Calculated properties

Q: What does r2SCAN give for LaY3Hf4O14 (lanthanum yttrium hafnium oxide) (space group R-3m, no. 166)?
A: The unit cell volume (hexagonal axes) is 872.2 Å³ and the number of atoms in the cell is 66.

Task: estimate the r2SCAN result for Sc2AsSe (space group R-3m, no. 166).
Answer: unit cell volume (hexagonal axes) 246.1 Å³, number of formula units Z 3 and volume per atom 20.51 Å³

Task: estimate the optB88-vdW result for HfZrPt2Se8 (space group C2/m).
Answer: unit cell volume 576.9 Å³ and number of atoms in the cell 24

Task: estimate the HISS result for MgIn5O8 (magnesium indium oxide) (space group F-43m, no. 216).
Answer: unit cell volume (Z = 4) 741.8 Å³ and volume per atom 13.25 Å³

Q: What does LDA give for SrLaCuO4 (strontium lanthanum copper oxide) (space group I4mm, no. 107)?
A: The unit cell volume (14 atoms) is 174.4 Å³ and the volume per atom is 12.45 Å³.

Q: What does r²SCANh give for Mg4TeSe3 (space group P6_3mc, no. 186)?
A: The unit cell volume is 447.0 Å³ and the number of formula units Z is 2.

Task: estimate the PBEsol result for CsK2AgO2 (cesium potassium silver oxide) (space group I4/mmm, no. 139).
Answer: unit cell volume (Z = 2) 278.5 Å³

Task: estimate the r2SCAN result for Bi3Sb3WO12 (space group R3, no. 146).
Answer: unit cell volume (hexagonal axes) 904.2 Å³ and number of atoms in the cell 57

Task: estimate the r2SCAN result for Gd2Co2I (gadolinium cobalt iodide) (space group P6_3/mmc, no. 194).
Answer: unit cell volume (Z = 2) 238.2 Å³

Task: estimate the r²SCAN+rVV10 result for KMnHO (space group I2_12_12_1, no. 24).
Answer: unit cell volume 243.5 Å³ and number of formula units Z 4

Q: What does r2SCAN give for Zr5ZnSn3 intermetallic (space group P6_3/mcm, no. 193)?
A: The unit cell volume is 383.8 Å³ and the number of atoms in the cell is 18.

Task: estimate the HSE06 result for Ag3Sb (silver antimonide) (space group Pmmn, no. 59).
Answer: unit cell volume 157.2 Å³, number of formula units Z 2 and volume per atom 19.65 Å³

Task: estimate the PET-OMat-S (machine-learned potential) result for Co2Pd2Cu (space group I4mm).
Answer: unit cell volume (10 atoms) 129.1 Å³

Q: What does MACE-MPA-0 (machine-learned potential) give for PbZrO3 (space group P21/c)?
A: The unit cell volume (20 atoms) is 310.1 Å³ and the volume per atom is 15.50 Å³.

Q: What does PBE give for Sn6O (space group P-31c)?
A: The unit cell volume (Z = 2) is 353.1 Å³ and the volume per atom is 25.22 Å³.

Q: What does r2SCAN give for Ti4TaGe5 (space group P4/mmm)?
A: The unit cell volume (Z = 1) is 158.9 Å³.